DFT results

formula  space group  functional  remark  result
FeRbS₂  C2/c, #15  r²SCAN+rVV10  -  cell volume 416.8 Å³; number of formula units Z 4
HfSi₄Ta₃  Pmm2, #25  DFT (LDA)  -  cell volume V 125.1 Å³; number of formula units Z 1; volume per atom 15.64 Å³
GeMgO₆Y₂  R3̄, #148  MS1  -  volume of the unit cell (hexagonal axes, 30 atoms) 330.8 Å³
CaGeIn₄S₈  R3m, #160  hybrid DFT (HSE06)  -  unit cell volume (hexagonal axes) 1013 Å³; number of formula units Z 3
LiPdAu2O4  C2/m  DFT (r2SCAN)  -  unit-cell volume (Z = 2) 188.8 Å³
Mn₂SbTi  Fm3̄m, #225  DFT (r2SCAN)  doubtful  unit-cell volume 257.1 Å³; number of formula units Z 4
CoRu₇  Fm3̄m, #225  hybrid DFT (HSE06)  -  unit cell volume 412.7 Å³; number of atoms in the cell 32
BiCl₂LaO₂  P4/nmm, #129  r²SCAN+D4  -  cell volume 228.4 Å³; number of atoms in the cell 12; volume per atom 19.03 Å³